First-principles data

crystal, symmetry, system, functional, frequency below which heat is carried in 100 nm grains (50%) [cm-1], frequency below which heat is carried in 100 nm grains (90%) [cm-1]
Na3Ca2TaO6, Fddd, at 300 K, r²SCAN, 78, 236
NiMnTi2O6, R3, at 300 K, r²SCAN+U, 99, 239
Ag2MgSnTe4, I-42m, at 300 K, r²SCAN+rVV10, 30, 74
Sc2P3N7, P-42_1m, at 300 K, r²SCAN, 123, 408
FeInF6, R-3, at 600 K, r²SCAN+U, 62, 285
BiZn2VO6, P-1, at 300 K, r²SCAN, 48, 262
CaBi2O6, P4_2/mnm, at 600 K, r²SCAN, 66, 197
Nb4SiTe4, Pbam, at 600 K, r²SCAN+rVV10, 45, 306
2H-WS2, P63/mmc, at 300 K, r²SCAN+rVV10, 110, 155
KNbS2, P63/mmc, at 300 K, r²SCAN, 108, 176
germanium arsenide (GeAs), R3m, at 300 K, r²SCAN+rVV10, 77, 120
Li16Ta2ON8, R-3, at 300 K, r²SCAN, 82, 241
ussingite (Na2AlSi3O8(OH)), -, at 300 K, r²SCAN, 72, 428
α-hafnium tetrafluoride, -, at 600 K, r²SCAN, 69, 148
ScAlCr2O6, R3, at 300 K, r²SCAN+U, 141, 309
Pt5Se4, P21/c, at 300 K, r²SCAN, 60, 119
HfTi2S6, P-31m, at 300 K, r²SCAN+rVV10, 47, 185
Ba2Ca2P2O, I4/mmm, at 600 K, r²SCAN+rVV10, 60, 276
AgSbS, Pnma, at 300 K, r²SCAN+rVV10, 34, 110
α-magnesium chloride, -, at 300 K, r²SCAN+rVV10, 100, 185
PtGeSeS2, C2/m, at 600 K, r²SCAN+rVV10, 64, 132
monoclinic SiAs, C2/m, at 600 K, r²SCAN+rVV10, 75, 140
Ba3AlS4Br, Pnma, at 600 K, r²SCAN+rVV10, 35, 99
LiMoO2(PO4), P21/c, at 300 K, r²SCAN, 68, 260
Ba3BPS7, Pnma, at 300 K, r²SCAN+rVV10, 36, 118
Ca3Te2S, P-3m1, at 300 K, r²SCAN+rVV10, 67, 163
Ba2ZnTeO6, Fm-3m, at 600 K, r²SCAN, 84, 524
ZnSeF, C2, at 300 K, r²SCAN, 37, 87
In3O2F5, Pnma, at 300 K, r²SCAN, 73, 202
strontium gallium tantalate (Sr2GaTaO6), C2/m, at 600 K, r²SCAN, 150, 390
Ca2BiInO6, P2_1/c, at 300 K, r²SCAN, 66, 309
K2AuPO4, P2_1/m, at 300 K, r²SCAN, 34, 153